First-principles data

Task: estimate the HSE06 result for Hf3FeCo2Pt6 (space group #12) (remark: doubtful).
Answer: volume of the unit cell (24 atoms) 373.3 Å³

Task: estimate the r2SCAN result for Rb2LiIrBr6 (space group #164).
Answer: cell volume V 305.1 Å³, number of atoms in the cell 10 and volume per atom 30.51 Å³

Q: What does PBE give for TaW2 (space group Fmmm)?
A: The unit cell volume (Z = 4) is 199.3 Å³.

Task: estimate the r2SCAN result for GaAlAsSb (space group #160).
Answer: unit-cell volume (hexagonal axes) 313.0 Å³ and number of formula units Z 3

Q: What does r2SCAN+rVV10 give for LaAl (space group #63)?
A: The cell volume V (Z = 8) is 420.0 Å³ and the volume per atom is 26.25 Å³.

Q: What does r2SCAN give for TiNbIn (space group #107)?
A: The volume of the conventional unit cell is 112.8 Å³ and the number of formula units Z is 2.

Task: estimate the r2SCAN+rVV10 result for Mo2TiSe6 (space group #12).
Answer: unit-cell volume (18 atoms) 388.4 Å³

Q: What does rVV10 give for W3NbGeSi7 (space group #99)?
A: The conventional cell volume (12 atoms) is 172.8 Å³.

Task: estimate the MACE-MPA-0 (machine-learned potential) result for YSc5N6 (space group #12).
Answer: unit cell volume (Z = 2) 290.4 Å³

Task: estimate the PET-OMAD-S+D3(BJ) (machine-learned potential) result for CsNaCaH4 (space group #107).
Answer: cell volume (Z = 2) 255.9 Å³

Task: estimate the r2SCAN result for Ca3Ga11 (space group Immm).
Answer: unit cell volume (Z = 2) 549.9 Å³

Task: estimate the r2SCAN result for defect chalcopyrite ZnGa2S4 (space group I-4).
Answer: cell volume V 292.6 Å³ and number of atoms in the cell 14

Q: What does PBEsol give for Sr3Mg2Ag2Bi4 (space group #164)?
A: The unit-cell volume (Z = 1) is 332.1 Å³.

Q: What does r2SCAN give for Nb2Au2Al (space group #65)?
A: The unit-cell volume is 171.1 Å³, the number of atoms in the cell is 10 and the volume per atom is 17.11 Å³.

Task: estimate the PET-MAD-S 1.6 (machine-learned potential) result for Tl2TcFCl5 (space group #107).
Answer: unit cell volume 454.2 Å³ and number of formula units Z 2

Q: What does CHGNet 0.3.0 (machine-learned potential) give for TiFe2Co2Au (space group #44)?
A: The cell volume (12 atoms) is 154.8 Å³ and the volume per atom is 12.90 Å³.

Q: What does PBE give for Ba2BiSbO6 (space group Fm-3m)?
A: The volume of the conventional unit cell (40 atoms) is 652.6 Å³.

Task: estimate the r2SCAN result for Sr2SSe (space group #166).
Answer: unit-cell volume (hexagonal axes) 351.1 Å³ and number of atoms in the cell 12

Q: What does PBEsol give for Sc2Ta2BC2 (space group #1)?
A: The cell volume (Z = 2) is 191.3 Å³.

Task: estimate the r2SCAN result for MgPdSi (space group P4/nmm).
Answer: unit cell volume 102.4 Å³, number of formula units Z 2 and volume per atom 17.07 Å³

Task: estimate the r2SCAN result for MoRuSi (space group #62).
Answer: unit cell volume (Z = 4) 167.2 Å³ and volume per atom 13.93 Å³

Task: estimate the PET-OMat-S (machine-learned potential) result for Cu3CoNi2P3 (space group Amm2).
Answer: unit cell volume 212.3 Å³, number of atoms in the cell 18 and volume per atom 11.79 Å³

Task: estimate the PW91 result for Cs2Pb2Cl3Br3 (space group #38).
Answer: unit cell volume 750.1 Å³ and number of formula units Z 2

Task: estimate the r2SCAN result for In4WO5 (space group #14).
Answer: cell volume 1332 Å³, number of atoms in the cell 80 and volume per atom 16.65 Å³